r2SCAN predicts that a neutral oxygen vacancy in Ba2ZnO3 [No. 15] (Wyckoff 4e, x = 0, y = 0.41, z = 0.25, oxygen-rich growth conditions) has an unrelaxed formation energy E_f of 5.03 eV and a change in net magnetic moment of 0.0 μ_B.
r2SCAN+rVV10 gives a neutral tellurium vacancy in NiAs-type ScTe [No. 194] (Te-rich regime) an unrelaxed formation energy E_f of 4.52 eV.
r2SCAN predicts that a neutral zirconium vacancy in Zr5CoPb3 [No. 193] (4d (1/3, 2/3, z) with z = 0, Zr-rich chemical potentials) has an unrelaxed formation energy E_f of 1.73 eV and a change in net magnetic moment of 0.1 μ_B.
r2SCAN predicts that a neutral Ti vacancy in Ti7TaN8 [Fm-3m] (site 24d at 0 0.25 0.25, Ti-rich) has an unrelaxed formation energy E_f of 3.34 eV and a change in net magnetic moment of 0.0 μ_B.